Computed values

r2SCAN+rVV10 run on K2PdTeS (space group Imm2) finished: effective mass of electrons = 0.56 m_0
r2SCAN meta-GGA run on C12H10Cl2HgN2O4 (space group P-1) finished: effective mass of electrons = 5.36 m_0
r2SCAN meta-GGA run on YbSbO3 (space group R-3) finished: effective mass of electrons = 49.00 m_0
r2SCAN+U+rVV10 run on Na2Mn2Br7 (space group C2/m) finished: effective mass of electrons = 1.10 m_0
r2SCAN+U run on Pb2Mn3(HPO4)2(PO4)2 (space group P2_1/c) finished: effective mass of electrons = 2.00 m_0
r2SCAN+rVV10 run on MnAl2Te4 (space group P-42m) finished: effective mass of electrons = 0.67 m_0
GAM run on Fr4Br3I (space group Cmmm) finished: effective mass of electrons = 0.32 m_0
r2SCAN+rVV10 run on SrCaNI (space group R3m) finished: effective mass of electrons = 0.54 m_0
r2SCAN meta-GGA run on Pb5SSe2Te2 (space group I4mm) finished: effective mass of electrons = 0.51 m_0
r2SCAN+U run on Ba2DyUO6 (space group I4/m) finished: effective mass of electrons = 3.30 m_0
r2SCAN+rVV10 run on Ra2H2Te (space group I4/mmm) finished: effective mass of electrons = 0.42 m_0
r2SCAN+D3(BJ) run on Zr2Te3SeCl4 (space group Cm) finished: effective mass of electrons = 0.33 m_0
DFT (PBEsol) run on SrAg2S2 (space group P-3m1) finished: effective mass of electrons = 0.14 m_0
r2SCAN+rVV10 run on CsRb2Ge2Cl7 (space group C2/m) finished: effective mass of electrons = 0.43 m_0
r2SCAN+rVV10 run on C4H10ClF2N (space group P2_1/c) finished: effective mass of electrons = 1.10 m_0
r2SCAN meta-GGA run on Cu2ZnI2Cl2 (space group Cmm2) finished: effective mass of electrons = 0.28 m_0
r2SCAN meta-GGA run on Cs2Al2As2O7 (space group Imm2) finished: effective mass of electrons = 0.99 m_0
r2SCAN meta-GGA run on Sr2CuGaO3S (space group P4/nmm) finished: effective mass of electrons = 0.32 m_0
DFT-LDA run on SrCaO2 (space group I4_1/amd) finished: effective mass of electrons = 0.54 m_0
r2SCAN meta-GGA run on C12H28NiP2Se4 (space group P21/c), at 4.5 GPa (remark: doubtful) finished: effective mass of electrons = 2.25 m_0
r2SCAN+rVV10 run on C24H26Cl2N4O12 (space group P2/c) finished: effective mass of electrons = 7.30 m_0
DFT (PBEsol) run on CaCu2SiS4 (space group I-42m) (remark: doubtful: two programs disagree under PBEsol) finished: effective mass of electrons = 0.60 m_0
HSEsol run on Li2GaScO4 (space group I-4) finished: effective mass of electrons = 0.52 m_0
TASK run on GaAl6P4As3 (space group R3m) finished: effective mass of electrons = 0.32 m_0